| Formula | Symmetry | Case | Functional | Remark | Result |
|---|---|---|---|---|---|
| GaTeCl | Pnnm, #58 | free carriers (electrons) | r²SCAN + SOC | - | Seebeck coefficient S at T = 600 K and doping concentration 1e+18 cm⁻³ -658 μV/K; Seebeck coefficient S at T = 600 K and doping concentration 1e+19 cm⁻³ -460 μV/K; Seebeck coefficient S at T = 600 K and doping concentration 1e+20 cm⁻³ -266 μV/K; Seebeck coefficient S at T = 600 K and doping concentration 1e+21 cm⁻³ -103 μV/K |
| Mo₂O₂(PO₄)(P₂O₇) | P2₁/c, #14 | - | HSE06 | - | maximum magnitude of the atomic-sphere moment μ(Mo) 0.41 μ_B |
| CaCrO2 | P4/mmm | - | PBEsol | not the ground state | cell volume per atom 12 Å3/atom |
| full-Heusler MnCo₂Al | - | ε_biax = +1.6% in the (001) plane | PBEsol | - | electronic density of states near the Fermi level (within about 0.2 eV) 0.563 states/eV per atom; average band velocity magnitude at E_F 1.576 10⁵ m/s; spin polarization P close to the Fermi level 80.29 %; maximum local spin moment 2.604 μ_B; elastic strain energy 4.845 meV atom⁻¹; average in-plane stress (tensile positive) 4.314 GPa |
| Co₃SnGe₂ | P6/mmm, #191 | - | r2SCAN | - | shear modulus μ 99.9 GPa; modulus of elasticity in tension 250 GPa; Poisson ratio 0.25; density ρ 8.53 g/cm^3; bulk modulus (K) 168 GPa; universal anisotropic index 0.08 |
| AgCuCdSnSe₄ | I-4, #82 | p-type carriers | r²SCAN + SOC | The undoped crystal's own electrons and holes change the coefficient by 10 μV/K or more up to 10¹⁹ per cm³ at 300 K, up to 10²⁰ at 600 K and up to 10²⁰ at 900 K, and the second set's often at heavier doping and lower temperature too. Those values, of which some even have their sign reversed, hang on the gap, and on giving electrons and holes the same relaxation time. r2SCAN usually makes a gap too narrow. HSE06 gives these bands a gap of 0.56 eV | highest power factor normalised by the relaxation time at 300 K with a Seebeck coefficient of magnitude no less than 100 microvolts per K 12 ×10¹⁰ W/(m K² s) |
| Sc₆CS₅ | C2/m, #12 | - | r2SCAN | - | λ_dip (reflectance) 500 nm; dip reflectivity R_dip 12 % |
| Sn₃S₄ | C2/m, #12 | p-type carriers | HSE06 + SOC | - | Seebeck coefficient S at T = 600 K and doping concentration 1e+18 cm⁻³ 531 μV/K; Seebeck coefficient S at T = 600 K and doping concentration 1e+19 cm⁻³ 339 μV/K; Seebeck coefficient S at T = 600 K and doping concentration 1e+20 cm⁻³ 178 μV/K; Seebeck coefficient S at T = 600 K and doping concentration 1e+21 cm⁻³ 86 μV/K |
| RbClF2 | R-3m | on the lattice of CsClF2 | r2SCAN | - | mean nearest-neighbor separation 2.162 angstrom; average of the 6 shortest interatomic distances from the Rb site 3.016 angstrom |
| Ag₂TeO₄ | C2/m, #12 | - | r2SCAN | - | ε″ (interband, 0.5 eV) 0.00; ε″ (interband, 0.75 eV) 0.51; ε″ (interband, 1 eV) 1.3; ε″ (interband, 1.25 eV) 1.9; ε″ (interband, 1.5 eV) 1.9; ε″ (interband, 2 eV) 2.1 |
| amorphous B₃₀Mo₇₀ | - | - | r2SCAN | a learned potential made the glass | density ρ 9.00 g/cm^3 |
| Ba₅Hf₄S₁₃ | I4/mmm, #139 | - | r²SCAN and r²SCAN+rVV10 | - | electronic contribution to the dielectric constant 7.18; ionic contribution to the dielectric constant 41.5; refractive index 2.68; optical birefringence 0.080; optical reflectivity at photon energies below E_g 0.208; high-frequency polarizability α_∞ 89.9 Å³ per formula unit |